r²SCAN+rVV10 run on tetragonal RhYCa (I4mm, No. 107) finished: unit cell volume = 154.1 Å³, number of atoms in the cell = 6
DFT-HSE06 run on monoclinic Sr2P2O2Se3 (C2/m, No. 12) finished: conventional cell volume = 387.4 Å³, number of formula units Z = 2
MACE-MPA-0 (machine-learned potential) run on trigonal Cd2HgS2Se (P3m1, No. 156) finished: conventional cell volume = 167.2 Å³, number of atoms in the cell = 6, volume per atom = 27.86 Å³
DFT-r2SCAN run on tetragonal PdTi3 (I4/mmm, No. 139) finished: cell volume V = 129.5 Å³, number of atoms in the cell = 8
DFT-r2SCAN run on tetragonal Ir2NdP2 (P4/nmm, No. 129) finished: conventional cell volume = 165.9 Å³, number of atoms in the cell = 10
rigid-ion Morse (force field) run on rutile stannic oxide finished: volume of the unit cell (6 atoms) = 71.80 Å³
rev-vdW-DF2 run on tetragonal ThTe4 (P4/mcc, No. 124) finished: volume of the conventional unit cell = 373.9 Å³, number of formula units Z = 2, volume per atom = 37.39 Å³
DFT-PBE run on cubic Mg3BaS4 (Pm-3m, No. 221) finished: cell volume V (Z = 1) = 184.8 Å³, volume per atom = 23.10 Å³
DFT-PBE run on K4TlI5 (C2/m) finished: unit cell volume = 923.0 Å³, number of formula units Z = 2, volume per atom = 46.15 Å³
DFT-r2SCAN run on monoclinic Co2La2Mg (C2/m, No. 12) finished: unit cell volume = 220.1 Å³, number of atoms in the cell = 10
r²SCAN+U+rVV10 run on monoclinic MnC2O4·2H2O finished: cell volume V = 485.2 Å³, number of atoms in the cell = 52, volume per atom = 9.330 Å³
PET-MAD-S 1.6 (machine-learned potential) run on Ge5Si3 (P3m1) finished: volume of the conventional unit cell = 174.1 Å³, number of atoms in the cell = 8, volume per atom = 21.77 Å³
DFT-r2SCAN run on rhombohedral calcium titanium oxide (R-3, No. 148) finished: unit cell volume (hexagonal axes) = 362.4 Å³, number of formula units Z = 6, volume per atom = 12.08 Å³
DFT-r2SCAN run on monoclinic Ta2Ti2Al3La4Ba2CsO22 (P2_1/c, No. 14) finished: volume of the conventional unit cell = 940.3 Å³, number of atoms in the cell = 72
DFT-r2SCAN run on NbMoN2 (P-6m2) finished: unit cell volume (Z = 1) = 41.92 Å³, volume per atom = 10.48 Å³
TM run on trigonal W4Nb2C3N3 (P3m1, No. 156) finished: unit cell volume = 127.0 Å³, number of atoms in the cell = 12, volume per atom = 10.58 Å³